orthorhombic Bi3SnNa2K3 in Ibca; r²SCAN+rVV10; mh* (∥ c) 0.41 m0; a-axis hole effective mass 0.52 m0; mh* (∥ b) 24 m0
MgScRhO4 in Imma, at 300 K; r2SCAN meta-GGA; phonon thermal conductivity along the a axis 36 W/mK; b-direction phonon thermal conductivity kph 43 W/mK; κph ∥ c 32 W/mK
monoclinic MoSrO3 in C2/m; r²SCAN+U; magnetic moment per atom 0.00 Bohr magnetons per atom
Ga4SnSb2Se in I-42m; PET-OMAD-S (machine-learned potential); bulk modulus 47 GPa
rhombohedral In3Te2 in R-3m, (11-20) facet, d_slab = 8.6 Å; GGA-PBEsol; vacuum work function 4.29 eV
tetragonal Au2Sc in I4/mmm; r2SCAN meta-GGA; bulk modulus 132 GPa
hexagonal Co2Si in P63/mmc; GGA-PBEsol; ΔEf -0.47 eV per atom [expt.: Co2Si (Pnma): formation enthalpy = -27.6 kcal/mol, or -0.399 eV/atom (298 K, listed as formation energy)]
rhombohedral CrY2N in R-3m, +3% biaxial strain in (0001), no Poisson relaxation; HSE06 hybrid DFT; computed band gap 0.00 eV
monoclinic Ag3YP2S8 in C2/c; r2SCAN meta-GGA (remark: without LO-TO splitting); highest phonon wavenumber at q = 0 (without LO–TO splitting) 576 cm-1
Ti4InPb in Amm2, 1 + 1 superlattice; PET-OMat-S (machine-learned potential); bulk modulus 98 GPa
monoclinic Fe2Ba2Si2C in C2/m; r2SCAN meta-GGA; (ρλ)_max (worst transport axis) 119 ×10⁻¹⁶ Ω m²
tetragonal Ba4NaP3O in I4/mcm; r²SCAN+rVV10; computed band gap 1.19 eV
film of R-3c GaF3(10-14) on P-4m2 InGaP2(100) [zincblende (110)]; r²SCAN+rVV10; work per unit area to separate the interface into two free surfaces 0.876 J/m^2; shortest nearest-neighbour distance across the interface 2.00 Å; interface dipole Δ 1.94 eV
ZrTe in P-6m2, +2.4% biaxial strain in the (10-10) plane, other dimensions held; DFT-LDA; minimum optical phonon frequency ω_min at the Γ point (imaginary modes negative) 183.9 cm-1
triclinic C10H5ClF2N2OS in P-1; r²SCAN+rVV10; avg. Bader charge (F) -0.69 e
tetragonal IrMg2Si2 in P4/mbm; r2SCAN meta-GGA; (ρλ)_max (worst transport axis) 34.4 ×10⁻¹⁶ Ω m²
rhombohedral In5As4Sb in R3m, at 2 gigapascals; GAM; minimum optical phonon frequency ω_min at the Γ point (imaginary modes negative) 28.49 cm-1
cubic AlCo2Si in Fm-3m, under biaxial strain of -0.8% in the (110) plane; GGA-PBEsol; minimum optical phonon frequency ω_min at the Γ point (imaginary modes negative) 236.6 cm-1
film of Pnma Fe3C(011) on R-3c LaAlO3(11-20); r²SCAN+rVV10 (remark: this method failed a lab check: work of separation); work per unit area to separate the interface into two free surfaces 1.44 J/m^2
monoclinic In(NO3)3·5H2O in C2/c; r²SCAN+rVV10; hole effective mass at 21° from [101] 17 m0; mh* (∥ b) 27 m0
wurtzite GaN, Fe_Ga-S_N; HSE06 hybrid DFT; net spin moment at charge +1 5 μ_B; net spin moment at charge 0 4 μ_B
Ag4SiO4 in P42/n; r2SCAN meta-GGA; energy above the convex hull 0.0 meV/atom; energy of cohesion 4.17 eV per atom; mass density 6.65 g/cc
orthorhombic OsUTlO6 in Imma; r2SCAN meta-GGA; mean local plus induced spin moment per Os atom 2.32 μ_B
w-InN, O_N defect, equilibrated with the crystal's decomposition phases; r²SCAN with HSE06 band edges (remark: further charges may be stable; Its formation energy is below zero at every Fermi level, so either the crystal takes up this defect in bulk, or a competing phase that would limit it isn't listed); formation energy (EF = Eg/2) -1.02 eV